Simulation summary

Compound  Symmetry  Method  Remark  Result
monoclinic Tl2Pb3Br8  C2/m  r²SCAN+rVV10  -  hole effective mass mh* at 20° from the (001) normal 0.45 m0; hole effective mass along the b axis 2.5 m0; m*h (∥ [10−1]) 2.9 m0
monoclinic LaSnF7  P2_1  r²SCAN  without LO-TO splitting  top zone-centre optical mode 619 cm^-1